Calculated properties

Crystal  Symmetry  Theory  Result
Y3RuPt2InSn2  Amm2, #38  DFT (r2SCAN)  distance to the convex hull 0.0 meV atom⁻¹; crystal binding energy relative to isolated atoms 5.31 eV/atom; DOS(EF) 0.70 per eV per atom; bare electronic specific heat coefficient γ 14.94 mJ/(mol K²); D_calc 9.56 g/cm³; formation enthalpy with spin-orbit coupling -0.975 eV/atom
strontium vanadium oxide (SrV4O10)  P-1, #2  r²SCAN+U  isochoric molar heat capacity at 50 K 36 J/(mol K); isochoric molar heat capacity at 100 K 108 J/(mol K); isochoric molar heat capacity at 200 K 214 J/(mol K); isochoric molar heat capacity at 298 K 273 J/(mol K); isochoric molar heat capacity at 600 K 340 J/(mol K); isochoric molar heat capacity at 1000 K 362 J/(mol K)